{"formula": "Nb₃B₂", "sg": "P4/mbm, no. 127", "xc": "linear response in r²SCAN", "electron-phonon coupling parameter λ_el-ph": 0.21}
{"formula": "V₂C (divanadium carbide)", "sg": "P-3m1, no. 164", "xc": "linear response in r²SCAN", "electron-phonon coupling parameter λ_el-ph": 0.18}
{"formula": "TiGe₂ (titanium digermanide)", "sg": "P6₂22, no. 180", "case": "spin-orbit: if heavy", "xc": "linear response in r²SCAN", "electron-phonon coupling parameter λ_el-ph": 0.38}